Computed values

| Crystal | Space group | Case | Functional | Remark | Result |
|---|---|---|---|---|---|
| Ni5ZnSb | P4/mmm | - | r²SCAN | metallic, and in good metals electrons carry most of the heat | ratio of bulk modulus to shear modulus 2.50; longitudinal wave velocity 5.32 km/s; transverse sound velocity 2.72 km/s; average sound velocity 3.04 km/s; Debye temperature (Θ_D) 387 K; minimum lattice thermal conductivity κ_min 1.1 W/mK |
| SbTeSe4 | P2/m | - | r2SCAN+rVV10 | - | number of electrons in occupied 5s states per Sb atom 1.8; mean energy of the filled antimony 5s states measured from the Fermi level -9.14 eV; number of electrons in occupied 5p states per Sb atom 2.5; number of electrons in occupied 5s states per Te atom 2.0; mean energy of the filled tellurium 5s states measured from the Fermi level -11.76 eV; number of electrons in occupied 5p states per Te atom 3.2 |
| LaY2Sn | P4/mmm | - | r²SCAN | - | imaginary dielectric function ε_2 (interband only) at 0.5 eV 64; imaginary dielectric function ε_2 (interband only) at 0.75 eV 49; imaginary dielectric function ε_2 (interband only) at 1 eV 38; imaginary dielectric function ε_2 (interband only) at 1.25 eV 21; imaginary dielectric function ε_2 (interband only) at 1.5 eV 19; imaginary dielectric function ε_2 (interband only) at 2 eV 16 |
| Ag3ClF5 | C2/m | - | r²SCAN | - | Fermi-level DOS projected onto Ag 4d orbitals (per eV per Ag atom) 0.32; Fermi-level DOS projected onto Cl 3p orbitals (per eV per Cl atom) 0.33; Fermi-level DOS projected onto F 2p orbitals (per eV per F atom) 0.13 |
| MoRu2 | C2/m | - | r²SCAN | - | root-mean-square band velocity at E_F 4.74 10⁵ m/s; a-axis plasma frequency 5.11 eV; ħω_p,b 6.33 eV; Drude plasma frequency for E ∥ c 5.19 eV |
| epsilon-TaN | P-62m | valence-band holes | r2SCAN with spin–orbit coupling | The undoped crystal's own electrons and holes change the coefficient by 10 μV/K or more up to 10²⁰ per cm³ at 300 K, up to 10²¹ at 600 K and up to 10²¹ at 900 K, and the second set's often at heavier doping and lower temperature too. Those values, of which some even have their sign reversed, hang on the overlap, and on giving electrons and holes the same relaxation time. r2SCAN can close a real gap. HSE06 gives these bands no gap | thermopower S with 1e+18 carriers/cm³ at 900 K -3 μV/K; thermopower S with 1e+19 carriers/cm³ at 900 K -3 μV/K; thermopower S with 1e+20 carriers/cm³ at 900 K -3 μV/K; thermopower S with 1e+21 carriers/cm³ at 900 K -1 μV/K |
| GeVTe3 | R-3 | - | r2SCAN+rVV10 | - | absolute value of the nuclear quadrupole coupling constant of vanadium 5.81 MHz; highest pure quadrupole resonance frequency of vanadium 1.15 MHz; EFG V_zz (Te) 42.9 ×10²¹ V/m²; EFG asymmetry parameter η at the Te site 0.19 |
| ordered Sn0.25Ge0.75 | P-4m2 | (001) facet | r²SCAN | - | specific surface energy 0.92 J/m2 |